Within PET-OMat-S (machine-learned potential), ordered Hf$_{0.5}$Ti$_{0.5}$GeSi (space group C2) is found to have a unit cell volume (12 atoms) of 194.3 Å³. Within rMS-RPBEl, NaAlSe2O8 (space group C2/m) is found to have a unit-cell volume (24 atoms) of 339.2 Å³. Within r2SCAN+D3(BJ), ZnTe (zinc telluride) is found to have a unit-cell volume (Z = 4) of 222.5 Å³. Within BEEF-vdW, Hf$_3$ZrP$_4$ (space group P3m1) is found to have a cell volume V of 145.5 Å³ and a number of formula units Z of 1.